Simulation summary

With r²SCAN+U shifted to the HSE06 gap, we obtain for RbIn₂CrF₆ in Pnnm a long-wavelength limit of the optical refractive index n_∞ of 1.73, an optical permittivity ε_opt of 3.01, a refractive index at 589 nm of 1.78, an optical anisotropy Δn in the long-wavelength limit of 0.038, a birefringence at 589 nm of 0.042 and a reciprocal dispersive power of 21.

With r²SCAN+U shifted to the HSE06 gap, we obtain for chromium metaphosphate (CrP₃O₉) in P6̄c2 a long-wavelength limit of the optical refractive index n_∞ of 1.58, an optical permittivity ε_opt of 2.51, a refractive index at 589 nm of 1.60, an optical anisotropy Δn in the long-wavelength limit of 0.046, a birefringence at 589 nm of 0.050 and a reciprocal dispersive power of 60.

With r²SCAN+rVV10 shifted to the HSE06 gap, we obtain for KIn₃Cl₆ in P2₁/c a long-wavelength limit of the optical refractive index n_∞ of 1.93, an optical permittivity ε_opt of 3.74, a refractive index at 589 nm of 2.00, an optical anisotropy Δn in the long-wavelength limit of 0.019, a birefringence at 589 nm of 0.029 and a reciprocal dispersive power of 18.

With r²SCAN+rVV10 shifted to the HSE06 gap, we obtain for CaLaCuSe₃ in Cmcm a long-wavelength limit of the optical refractive index n_∞ of 2.62, an optical permittivity ε_opt of 6.85, a refractive index at 589 nm of 2.87, an optical anisotropy Δn in the long-wavelength limit of 0.052, a birefringence at 589 nm of 0.024 and a direct absorption edge (α = 1 μm⁻¹) of 2.42 eV.

Calculations on BaV₈O₁₆ in P1̄ with r²SCAN+U shifted to the HSE06 gap yield a long-wavelength limit of the optical refractive index n_∞ of 2.61, an optical permittivity ε_opt of 6.82, a refractive index at 589 nm of 2.21, an optical anisotropy Δn in the long-wavelength limit of 0.242, a birefringence at 589 nm of 0.372 and a direct absorption edge (α = 1 μm⁻¹) of 1.41 eV.

With r²SCAN+U shifted to the HSE06 gap, we obtain for Mn3(PO4)2 in P21/c a long-wavelength limit of the optical refractive index n_∞ of 1.68, an optical permittivity ε_opt of 2.83, a refractive index at 589 nm of 1.70, an optical anisotropy Δn in the long-wavelength limit of 0.035, a birefringence at 589 nm of 0.036 and a reciprocal dispersive power of 59.

Calculations on FrYS2 in P63/mmc with r²SCAN+rVV10 shifted to the HSE06 gap yield a long-wavelength limit of the optical refractive index n_∞ of 2.21, an optical permittivity ε_opt of 4.90, a refractive index at 589 nm of 2.32, an optical anisotropy Δn in the long-wavelength limit of 0.035, a birefringence at 589 nm of 0.037 and a reciprocal dispersive power of 15.

Calculations on GaAl₂(PO₄)₃ in C2 with r²SCAN shifted to the HSE06 gap yield a long-wavelength limit of the optical refractive index n_∞ of 1.54, an optical permittivity ε_opt of 2.37, a refractive index at 589 nm of 1.55, an optical anisotropy Δn in the long-wavelength limit of 0.007, a birefringence at 589 nm of 0.007 and a reciprocal dispersive power of 86.